DFT results

hexagonal Dy₂Co₇B₃ (space group P6/mmm, #191) by r2SCAN => ⟨q_Bader⟩(Dy) 1.52 e, ⟨q_Bader⟩(Co) -0.22 e, ⟨q_Bader⟩(B) -0.49 e
triclinic Ni₃Cu₂Al₃ (space group P1̄, #2) by r2SCAN => ⟨q_Bader⟩(Ni) -1.19 e, ⟨q_Bader⟩(Cu) -0.89 e, ⟨q_Bader⟩(Al) 1.78 e
monoclinic Pb₂CeF₈ (space group C2/m, #12) by r2SCAN+rVV10 => ⟨q_Bader⟩(Pb) 1.65 e, ⟨q_Bader⟩(Ce) 2.67 e, ⟨q_Bader⟩(F) -0.75 e
hexagonal Ba₅(O₂)(PO₄)₃ (space group P6₃/m, #176) by r2SCAN => ⟨q_Bader⟩(Ba) 1.67 e, ⟨q_Bader⟩(P) 3.85 e, ⟨q_Bader⟩(O) -1.42 e
tetragonal Mg₄NiAg₃ (space group P4/mmm, #123) by r2SCAN => ⟨q_Bader⟩(Mg) 1.55 e, ⟨q_Bader⟩(Ni) -1.77 e, ⟨q_Bader⟩(Ag) -1.48 e
rhombohedral Mg₂RhIrO₆ (space group R3, #146) by r2SCAN => ⟨q_Bader⟩(Mg) 1.76 e, ⟨q_Bader⟩(Rh) 1.47 e, ⟨q_Bader⟩(Ir) 1.91 e, ⟨q_Bader⟩(O) -1.15 e
IrPd4Pt15 (space group P4/mmm) by r2SCAN => ⟨q_Bader⟩(Ir) 0.19 e, ⟨q_Bader⟩(Pd) 0.18 e, ⟨q_Bader⟩(Pt) -0.06 e
monoclinic ZnSn₃(P₂O₇)₂ (space group P2₁/c, #14) by r2SCAN => ⟨q_Bader⟩(Zn) 1.45 e, ⟨q_Bader⟩(Sn) 1.52 e, ⟨q_Bader⟩(P) 3.88 e, ⟨q_Bader⟩(O) -1.54 e